We ran GGA-PBEsol on Mn3Ga4 in Immm, #71 and found that its unit cell volume (14 atoms) is 190.2 Å³.
When MgLaCuP2 in Cm, #8 is calculated with LDA, the cell volume V (10 atoms) is 198.1 Å³.
We ran LDA on Nb2S3Se in P3m1 and found that its conventional cell volume (6 atoms) is 114.9 Å³ and its volume per atom is 19.16 Å³.
When CaYPS in P4/mmm, #123 is calculated with r²SCAN, the conventional cell volume is 92.16 Å³ and the number of atoms in the cell is 4.
When SrFe2OSe2 in Pmmn is calculated with r²SCAN, the volume of the unit cell (12 atoms) is 248.8 Å³ and the volume per atom is 20.73 Å³.
When MgBe2S3 in Imm2, #44 is calculated with HSE, the conventional cell volume is 201.0 Å³ and the number of formula units Z is 2.
When cesium hexafluoroscandate in Fm-3m, #225 is calculated with r²SCAN, the unit-cell volume (40 atoms) is 893.2 Å³.
When CsBi3Se5 in Pnma, #62 is calculated with HSE, the cell volume V is 1204 Å³, the number of atoms in the cell is 36 and the volume per atom is 33.44 Å³.